First-principles data

Calculations on Sr3Nb6O11 (P-3m1) with hybrid DFT (HSE06) yield a calculated minimum vertical gap between the valence and conduction bands of 1.77 eV.